DFT results

AgP2SbSe6 (space group C2) by PBE+D3(BJ) => volume of the unit cell (20 atoms) 499.2 Å³
SnMnNa2Cl6 (space group #146) by r2SCAN+U+rVV10 => volume of the unit cell (hexagonal axes, Z = 3) 747.9 Å³
CaBaSiO4 (space group #156) by DFT-PBE => volume of the unit cell (14 atoms) 209.4 Å³
Zr4CuS8 (space group #216) by DFT-r2SCAN => volume of the unit cell 1132 Å³, number of atoms in the cell 52